## Cl6Cs2MnSn in P4/mmm
r2SCAN+rVV10 results
total magnetic moment per formula unit: 0.00 μB

## RhCo2NiAl4 in R-3m
OFR2 results
remark: other calculations of this phase find no net moment
net moment per formula unit: 1.55 μB

## BCoW in Pnma
DFT (PBEsol) results
net magnetic moment per f.u.: 0.00 μ_B

## CaGeNi in Pnma
r2SCAN+rVV10 results
total magnetic moment per formula unit: 0.00 μB

## AuPdV in C2/c
r2SCAN meta-GGA results
net moment: 0.00 μB/formula unit

## Fe4MnNi2Pd in Pmmm
OFR2 results
remark: another spin order may be lower
net moment per formula unit: 16.03 μB

## Ho2Pt9Ta in P4/mmm
r2SCAN meta-GGA results
remark: 4f moments left out
magnetic moment: 0.00 μB/formula unit

## CrNb4S8 in P63/mmc
r2SCAN meta-GGA results
magnetic moment: 0.00 μB/formula unit

## AgInP2Se6 in R3
rev-vdW-DF2 results
magnetic moment per formula unit: 0.00 μB

## V6O13 (hexavanadium tridecaoxide) in Fmmm
r2SCAN meta-GGA results
remark: the magnetic order is undecided
total magnetic moment per formula unit: 0.00 μB

## BrOSeU in R3m
r2SCAN+rVV10 results
magnetic moment per formula unit: 1.0 μB

## AgH2PS in P4_2/m
r2SCANh results
total magnetic moment: 0.00 μB/formula unit

## CuO2 (copper peroxide) in Fd-3m
DFT (PBEsol) results
remark: another spin order may be lower
magnetic moment per formula unit: 0.98 μB

## AlC2CsO6 in R-3
HSE06 hybrid DFT results
total magnetic moment per formula unit: 0.00 μB

## Al3Co2Li5 in P4/mmm
DFT (PBE) results
magnetic moment per formula unit: 0.32 μB

## Sb3SrTh5 in I4/mmm
r2SCAN+rVV10 results
net magnetic moment: 0.00 μB per formula unit